## cubic C (100) with a HfC (100) overlayer
r2SCAN+rVV10 results
remark: this method failed a lab check: work of separation
work of separation per unit area: 2.02 J m-2